According to DFT (r2SCAN), trigonal Mg$_6$Rh$_2$Au in P-3m1 has a reflectance (450 nm) of 56 %, a reflectance (550 nm) of 54 %, a reflectance (633 nm) of 53 % and a reflectance (650 nm) of 54 %.